First-principles data

1. CrHfCN [I-4m2], 1 + 1 superlattice: DFT-PBEsol E_f -0.78 eV atom⁻¹